Q: What does r²SCAN shifted to the HSE06 gap give for Ba1 N2 V1 (No. 64)?
A: The static refractive index n(0) is 3.21, the high-frequency relative permittivity is 10.3, the n(589 nm) is 3.07, the double refraction at long wavelengths is 0.732, the optical anisotropy Δn (589 nm) is 2.160 and the direct absorption edge (α = 1 μm⁻¹) is 1.32 eV.

Q: What does r²SCAN give for amorphous Fe₆₁Hf₁₉B₂₀ alloy (remark: a learned potential made the glass; this method failed its lab check)?
A: The κph at 300 K is 0.54 W m-1 K-1.

Q: What does r²SCAN+U+rVV10 give for Cl3 Rb1 V1 (No. 194) (at T = 300 K)?
A: The median velocity of phonons carrying heat along the worst-conducting direction is 1.4 km/s and the median relaxation time of heat-carrying phonons along the lowest-κ direction is 2.0 ps.

Task: estimate the GGA-PBEsol result for KGaSnS4 (I-4) (-0.75% biaxial strain in the (001) plane).
Answer: strain energy 0.385 meV/atom and mean biaxial stress (tension positive) -0.295 GPa

Task: estimate the r²SCAN result for In5 La1 Rh2 (No. 71).
Answer: maximum ρλ over the transport axes 24.3 ×10⁻¹⁶ Ω m²

Task: estimate the r²SCAN+rVV10 result for a film of hexagonal V₂AlC(0001) on monoclinic Ga₄GeO₈(20-1).
Answer: d_min (film–substrate) 1.95 Å and interface dipole (ID) -1.51 eV

Q: What does GGA-PBEsol give for Li2NaInCl6 (R3) (-1.6% biaxial strain in the (10-10) plane)?
A: The strain energy is 1.606 meV/atom and the mean biaxial stress (tension positive) is -0.753 GPa.

Q: What does r²SCAN give for Zr3FePd12 (P4/mmm)?
A: The principal EFG component Vzz at the Fe site is -0.71 ×10²¹ V/m² and the Fe quadrupolar asymmetry parameter ηQ is 0.11.

Task: estimate the HSE result for Ir7Sn (Fm-3m).
Answer: bulk elastic modulus 346 GPa

Task: estimate the r²SCAN result for Ta2Fe6B (I4/mmm).
Answer: total DOS at the Fermi energy calculated with SOC 0.73 per eV per atom and cohesive energy including spin-orbit coupling 5.35 eV per atom

Task: estimate the r²SCAN result for La4FeGa3O12 (P-1).
Answer: volume 11.9 Å3/atom

Q: What does r²SCAN with HSE06 band edges give for a magnesium-on-hafnium substitution (Mg_Hf) in ferroelectric orthorhombic HfO₂?
A: The (0/-2) thermodynamic transition level above the valence band edge is 1.21 eV and the (0/-2) thermodynamic transition level below the conduction band edge is 4.88 eV.

Task: estimate the HSE result for Sr2DyRuO6 (P21/c) (remark: 4f levels left out).
Answer: computed minimum direct energy gap 2.55 eV

Task: estimate the r²SCAN result for YRuGe (Pnma).
Answer: n(Ge 4p) per atom summed over filled states 2.8 and mean energy of the filled germanium 4p states measured from the Fermi level -3.11 eV

Task: estimate the perturbation theory (r²SCAN) result for rock-salt LaP (Fm-3m) (temperature: 900, bands: hse06, carriers: electrons, doping: 19).
Answer: ε∞ used in AMSET 18.0

Q: What does r²SCAN give for Sc4CSe2 (Cmmm)?
A: The Im ε_inter at ħω = 3 eV is 7.4 and the Im ε_inter at ħω = 5 eV is 6.3.